First-principles data

Mg2Be4CO4 [I4/mmm, #139] was studied in hybrid DFT (HSE06), where its calculated band gap equals 3.37 eV.
Within r²SCAN+U, Sr2Fe2O5 [Pbam, #55] is found to have a bulk modulus divided by modulus of rigidity of 2.13, a P-wave velocity VP of 6.20 km s⁻¹, a transverse acoustic velocity of 3.33 km s⁻¹, a mean sound velocity vm of 3.72 km s⁻¹, a Debye temperature θD of 471 K and a minimal lattice thermal conductivity (k_min) of 1.3 W/mK.